LiI(100) grown on InP(100) was studied in r2SCAN+rVV10, where its work of separation W_sep equals 0.565 J m⁻², its shortest interatomic distance across the interface equals 2.62 Å and its interface dipole potential step ΔV equals -0.0667 eV.